Crystal & Space group & Theory & Result \\
\hline
cesium tin gallium fluoride CsSnGaF$_{6}$ & P1, No. 1 & HSE06 & volume of the conventional unit cell 173.2 Å³; number of formula units Z 1; volume per atom 19.24 Å³ \\
barium rhodium gold nitride Ba$_{2}$RhAuN & P4/mmm, No. 123 & LDA & volume of the conventional unit cell (5 atoms) 116.2 Å³; volume per atom 23.24 Å³ \\
tantalum titanium molybdenum carbide Ta$_{2}$TiMoC$_{2}$ & P3m1, No. 156 & PET-OMAD-S (machine-learned potential) & volume of the conventional unit cell (Z = 1) 77.98 Å³ \\
La$_{2}$Ag$_{5}$Zn$_{5}$ intermetallic & Pmmm, No. 47 & r²SCAN & volume of the conventional unit cell 234.2 Å³; number of formula units Z 1 \\
SnGe3Se4 & R3 & B3LYP & volume of the conventional unit cell (hexagonal axes) 722.4 Å³; number of formula units Z 3 \\
zirconium vanadium nitride Zr$_{2}$VN$_{3}$ & C2/m, No. 12 & PBE & volume of the conventional unit cell 137.1 Å³; number of formula units Z 2 \\
Ta3NbRu4Sb4 & P-43m & PBEsol & volume of the conventional unit cell (12 atoms) 229.6 Å³ \\
CsAuO & Cmcm & PBEsol & volume of the conventional unit cell 356.7 Å³; number of formula units Z 4; volume per atom 29.73 Å³ \\
lanthanum tantalum oxide LaTa$_{3}$O$_{9}$ & Pnma, No. 62 & r²SCAN & volume of the conventional unit cell (52 atoms) 634.4 Å³; volume per atom 12.20 Å³ \\
Pd$_{2}$GeSi & P2$_{1}$/m, No. 11 & PBE & volume of the conventional unit cell (8 atoms) 126.8 Å³ \\
Na$_{3}$IF$_{2}$ & P-3m1, No. 164 & HSE06 & volume of the conventional unit cell (Z = 1) 113.6 Å³ \\
K$_{2}$HgGeSe$_{4}$ & I-42m, No. 121 & PBEsol & volume of the conventional unit cell (16 atoms) 431.4 Å³; volume per atom 26.96 Å³ \\
SbNO & I212121 & HSE06 & volume of the conventional unit cell 246.6 Å³; number of atoms in the cell 12 \\
rhodium aluminum gallium germanide Rh$_{4}$Al$_{3}$GaGe$_{2}$ & Cm, No. 8 & PET-OMat-S (machine-learned potential) & volume of the conventional unit cell (20 atoms) 315.6 Å³ \\
rubidium magnesium arsenide RbMg$_{4}$As$_{3}$ & P4/mmm, No. 123 & PET-OMAD-S+D3(BJ) (machine-learned potential) & volume of the conventional unit cell (Z = 1) 189.9 Å³; volume per atom 23.74 Å³ \\
Zr-Fe-Pt compound ZrFePt4 & F-43m, No. 216 & SevenNet-0 (machine-learned potential) & volume of the conventional unit cell 406.8 Å³; number of formula units Z 4 \\
cesium potassium calcium hydride CsKCaH$_{4}$ & I4mm, No. 107 & r²SCAN & volume of the conventional unit cell (14 atoms) 303.0 Å³; volume per atom 21.64 Å³ \\
Mg$_{4}$PdTl intermetallic & I422, No. 97 & HSE12s+SOC & volume of the conventional unit cell 254.9 Å³; number of formula units Z 2; volume per atom 21.24 Å³ \\
Hf$_{4}$Ru$_{5}$In intermetallic & P4/mmm, No. 123 & MACE-MPA-0 (machine-learned potential) & volume of the conventional unit cell (10 atoms) 170.0 Å³ \\
cesium iridium sulfide CsIr$_{5}$S$_{8}$ & C2/m, No. 12 & r²SCAN & volume of the conventional unit cell (28 atoms) 543.8 Å³ \\
lithium copper germanide LiCu$_{2}$Ge & Fm-3m, No. 225 & r2SCAN-L & volume of the conventional unit cell (Z = 4) 201.8 Å³ \\
copper aluminum tin sulfide CuAlSnS$_{4}$ & I-4, No. 82 & r²SCAN & volume of the conventional unit cell (Z = 2) 304.4 Å³ \\
wurtzite BP & - & PBE & volume of the conventional unit cell 47.07 Å³; number of atoms in the cell 4 \\
Al3BN4 & P-43m & LAK & volume of the conventional unit cell (Z = 1) 74.29 Å³ \\
TiCu$_{2}$Al$_{2}$Si$_{3}$P$_{8}$ & P-4, No. 81 & r²SCAN & volume of the conventional unit cell (Z = 1) 302.9 Å³ \\
NiIn$_{2}$ intermetallic & I4/mcm, No. 140 & r²SCAN & volume of the conventional unit cell 222.9 Å³; number of formula units Z 4; volume per atom 18.57 Å³ \\
Sc$_{8}$Sb$_{3}$PTe$_{4}$ & R-3m, No. 166 & r²SCAN & volume of the conventional unit cell (hexagonal axes) 1186 Å³; number of formula units Z 3 \\
SrIn$_{2}$GeSi & P3m1, No. 156 & r²SCAN & volume of the conventional unit cell 131.9 Å³; number of formula units Z 1; volume per atom 26.39 Å³ \\
Ba2Sr2BiSb & Imm2 & SevenNet-0 (machine-learned potential) & volume of the conventional unit cell 509.1 Å³; number of formula units Z 2 \\
rubidium strontium tin antimonide RbSr$_{10}$SnSb$_{9}$ & Cc, No. 9 & r2SCAN+rVV10 & volume of the conventional unit cell (84 atoms) 2902 Å³ \\
body-centered cubic Ta & - & PBEsol & volume of the conventional unit cell 35.38 Å³; number of atoms in the cell 2; volume per atom 17.69 Å³ \\
Zr2AgIn & I4/mmm & optB86b-vdW & volume of the conventional unit cell (8 atoms) 164.1 Å³ \\